Simulation summary

Calculations on ZrTi2Nb2 intermetallic (P2/c) with r2SCAN meta-GGA yield a resistivity–mean free path product along the worst axis of 21.0 ×10⁻¹⁶ Ω m².

Calculations on HoFe6Sn6 intermetallic (Immm) with r2SCAN meta-GGA yield a resistivity–mean free path product along the worst axis of 48.4 ×10⁻¹⁶ Ω m².

Calculations on SrCu6As4 (I4/mmm) with r2SCAN meta-GGA yield a resistivity–mean free path product along the worst axis of 20.2 ×10⁻¹⁶ Ω m².

With r2SCAN meta-GGA, we obtain for the calcium palladium silicide CaPd4Si3 (P4/mmm) a resistivity–mean free path product along the worst axis of 20.4 ×10⁻¹⁶ Ω m².